crystal; symmetry; functional; remark; result
ferroelectric sodium nitrite; -; revPBE+D3; -; "unit cell volume (8 atoms) 109.4 Å³; volume per atom 13.67 Å³"
Ga2Hg5Ge2Se11; P1, No. 1; r2SCAN meta-GGA; -; "unit cell volume 559.8 Å³; number of formula units Z 1"
aluminum arsenide; P42/mnm, No. 136; GFN1-xTB (tight binding); -; "unit cell volume (Z = 4) 183.6 Å³; volume per atom 22.95 Å³"
FeInBr6; P-1, No. 2; r²SCAN+rVV10; -; "unit cell volume 215.7 Å³; number of formula units Z 1"
Ba3SiO; Imma, No. 74; MACE-MPA-0+D3(BJ) (machine-learned potential); -; "unit cell volume 604.1 Å³; number of formula units Z 4; volume per atom 30.21 Å³"
V3MgO6; R3, No. 146; r²SCAN+rVV10; -; "unit cell volume (hexagonal axes) 293.7 Å³; number of atoms in the cell 30"
GaMgNaO3; C2/c, No. 15; DFT (PBE); -; "unit cell volume 299.9 Å³; number of formula units Z 4"
hexagonal InFeO3; -; r²SCAN+U; -; "unit cell volume 118.2 Å³; number of formula units Z 2"
cubic perovskite FeBaO3; -; HSE06 hybrid DFT; -; "unit cell volume 61.17 Å³; number of atoms in the cell 5"
ordered TiGa0.5Al0.5; Pmmm, No. 47; DFT (PBE); -; unit cell volume (4 atoms) 64.05 Å³
Ca2CuAu; Cmmm; HSE06 hybrid DFT; -; unit cell volume (8 atoms) 191.3 Å³
ZnCu2; I4/mmm, No. 139; DFT (PBEsol); -; "unit cell volume 72.39 Å³; number of atoms in the cell 6; volume per atom 12.07 Å³"
Zn2BeTe3; P3m1, No. 156; HSE06 hybrid DFT; -; "unit cell volume (6 atoms) 160.4 Å³; volume per atom 26.74 Å³"
Ga2Rh5As; Pbam, No. 55; r2SCAN meta-GGA; -; "unit cell volume 223.0 Å³; number of atoms in the cell 16"
ZnGe; Cm; DFT (PBEsol); -; "unit cell volume 154.5 Å³; number of formula units Z 4"
Si; Pm-3m; r2SCAN meta-GGA; -; "unit cell volume 16.11 Å³; number of atoms in the cell 1; volume per atom 16.11 Å³"
CuMn5; Cmmm, No. 65; r2SCAN meta-GGA; -; "unit cell volume 168.5 Å³; number of formula units Z 2; volume per atom 14.04 Å³"
Ir2Ti2Y; I4/mmm, No. 139; r2SCAN meta-GGA; -; unit cell volume (10 atoms) 191.9 Å³
Be7SiN6; P31m, No. 157; r2SCAN meta-GGA; -; "unit cell volume 303.7 Å³; number of formula units Z 3"
Mn3Co2O8; Pmn21, No. 31; r2SCAN meta-GGA; -; unit cell volume (26 atoms) 257.9 Å³
rock-salt aluminum antimonide; Fm-3m, No. 225; RPBE; -; "unit cell volume 194.9 Å³; number of atoms in the cell 8"
ZnCd2SeTeS; Cc, No. 9; PBEsol+D3(BJ); -; "unit cell volume 615.1 Å³; number of atoms in the cell 24"
ordered AgGaSe0.5S0.5Te; C2, No. 5; DFT-LDA; -; "unit cell volume 402.8 Å³; number of atoms in the cell 16"
LiAg2CrO3; P42/mnm; PBE+U; -; unit cell volume (28 atoms) 387.5 Å³
Heusler SnPd2Sc; -; r2SCAN meta-GGA; -; "unit cell volume 280.0 Å³; number of formula units Z 4"
RbK3Na2As2; P3m1; HSE06 hybrid DFT; -; "unit cell volume 269.0 Å³; number of atoms in the cell 8"
Mo2SeS3; P63/mmc; r²SCAN+rVV10; -; "unit cell volume 449.5 Å³; number of formula units Z 4"
Ni2Co2MgY; Imm2, No. 44; r2SCAN meta-GGA; -; "unit cell volume 171.8 Å³; number of atoms in the cell 12; volume per atom 14.32 Å³"
quicklime; P63/mmc, No. 194; r2SCAN meta-GGA; -; "unit cell volume 55.52 Å³; number of formula units Z 2"
HgCd3S2Te2; P3m1; PET-OMat-S (machine-learned potential); -; unit cell volume (8 atoms) 249.8 Å³
Ta2NiS5; Cmcm; AM05; it relaxed far from the starting structure; unit cell volume (32 atoms) 1043 Å³
Li2Ba2SbBi; P-6m2, No. 187; r²SCAN+D4; -; unit cell volume (Z = 1) 195.1 Å³